{"formula": "CaGeP2", "sg": "No. 122", "xc": "r²SCAN", "cell volume (Z = 4) [Å³]": 368.7}
{"formula": "AlBAs2", "sg": "No. 115", "xc": "PET-OMAD-S (machine-learned potential)", "cell volume (Z = 2) [Å³]": 143.5}
{"formula": "HgZnMg2Te4", "sg": "No. 6", "xc": "PET-OMAD-S+D3(BJ) (machine-learned potential)", "cell volume (8 atoms) [Å³]": 247.9}
{"formula": "LiF2H", "sg": "No. 166", "xc": "HSE", "cell volume (hexagonal axes) [Å³]": 101.4, "number of atoms in the cell": 12}
{"formula": "IrGe", "sg": "No. 62", "xc": "MS2", "cell volume (8 atoms) [Å³]": 121.9}
{"formula": "inverse perovskite SnSr3O", "xc": "r²SCAN+D3(BJ)", "cell volume (Z = 1) [Å³]": 134.0}
{"formula": "Ni4CoSi10", "sg": "No. 71", "xc": "GFN1-xTB (tight binding)", "cell volume [Å³]": 438.9, "number of formula units Z": 2}
{"formula": "Al2NaLiSe4", "sg": "No. 38", "xc": "r²SCAN", "cell volume (16 atoms) [Å³]": 397.1}